Simulation summary

Ni2PdSe2 (I4/mmm) / DFT (r2SCAN) (remark: the magnetic order is undecided) / site magnetic moment (max.) 0.38 Bohr magnetons / magnetisation μ_0M 0.00 T / magnitude of the spin polarisation P at the Fermi energy 0.00 % / energy of the lowest non-ferromagnetic order relative to the ferromagnetic state -2 meV per magnetic atom
Fe2ReAl (P4/mmm) / DFT (r2SCAN) / site magnetic moment (max.) 2.47 Bohr magnetons / magnetisation μ_0M 0.00 T / magnitude of the spin polarisation P at the Fermi energy 0.00 % / energy of the lowest non-ferromagnetic order relative to the ferromagnetic state -330 meV per magnetic atom
MoSiO4 (Cc) / r2SCAN+U / site magnetic moment (max.) 1.13 Bohr magnetons / magnetisation μ_0M 0.00 T / energy of the lowest non-ferromagnetic order relative to the ferromagnetic state -4 meV per magnetic atom
NiSc2O4 (P-1) / r2SCAN+U (remark: the magnetic order is undecided) / site magnetic moment (max.) 1.67 Bohr magnetons / magnetisation μ_0M 0.10 T / energy of the lowest non-ferromagnetic order relative to the ferromagnetic state -67 meV per magnetic atom
Cu7Co17O32 (P-4m2) / r2SCAN+U / site magnetic moment (max.) 2.47 Bohr magnetons / magnetisation μ_0M 0.00 T / energy of the lowest non-ferromagnetic order relative to the ferromagnetic state -6 meV per magnetic atom
Fe11O12 (P-1) / r2SCAN+U / site magnetic moment (max.) 3.88 Bohr magnetons / magnetisation μ_0M 0.00 T / energy of the lowest non-ferromagnetic order relative to the ferromagnetic state -52 meV per magnetic atom
Co3Cu4 (I4/mmm) / DFT (r2SCAN) (remark: the magnetic order is undecided) / site magnetic moment (max.) 1.93 Bohr magnetons / magnetisation μ_0M 0.00 T / magnitude of the spin polarisation P at the Fermi energy 0.00 % / energy of the lowest non-ferromagnetic order relative to the ferromagnetic state -1.4 meV per magnetic atom
Pu3Co (Cmcm) / DFT (r2SCAN) / site magnetic moment (max.) 4.96 Bohr magnetons / magnetisation μ_0M 0.00 T / magnitude of the spin polarisation P at the Fermi energy 0.00 % / energy of the lowest non-ferromagnetic order relative to the ferromagnetic state -18 meV per magnetic atom
MnCo5Ga4 (P4/mmm) / DFT (r2SCAN) / site magnetic moment (max.) 3.30 Bohr magnetons / magnetisation μ_0M 0.48 T / magnitude of the spin polarisation P at the Fermi energy 11 % / energy of the lowest non-ferromagnetic order relative to the ferromagnetic state 6 meV per magnetic atom
Y7Ni4SbF32 (Cm) / r2SCAN+U (remark: the magnetic order is undecided) / site magnetic moment (max.) 1.74 Bohr magnetons / magnetisation μ_0M 0.00 T / energy of the lowest non-ferromagnetic order relative to the ferromagnetic state -1 meV per magnetic atom
CaNi7O14 (P-3) / r2SCAN+U+rVV10 / site magnetic moment (max.) 1.59 Bohr magnetons / magnetisation μ_0M 0.00 T / energy of the lowest non-ferromagnetic order relative to the ferromagnetic state -2 meV per magnetic atom
CoIr (P6_3/mmc) / DFT (r2SCAN) / site magnetic moment (max.) 2.17 Bohr magnetons / magnetisation μ_0M 1.20 T / magnitude of the spin polarisation P at the Fermi energy 53 % / energy of the lowest non-ferromagnetic order relative to the ferromagnetic state 69 meV per magnetic atom